DFT results

PbO (lead oxide) [P63/mmc] | MACE-MPA-0 (machine-learned potential) | volume of the conventional unit cell 72.54 Å³ | number of atoms in the cell 4 | volume per atom 18.14 Å³
YMoC2 [Pnma] | r2SCAN | volume of the conventional unit cell 208.3 Å³ | number of formula units Z 4 | volume per atom 13.02 Å³
PbIn2ZrO6 (lead indium zirconium oxide) [R32] | MACE-MPA-0 (machine-learned potential) | volume of the conventional unit cell (hexagonal axes) 418.8 Å³ | number of atoms in the cell 30
HfSnO4 (hafnium tin oxide) [P2/c] | r2SCAN | volume of the conventional unit cell (Z = 2) 145.1 Å³ | volume per atom 12.09 Å³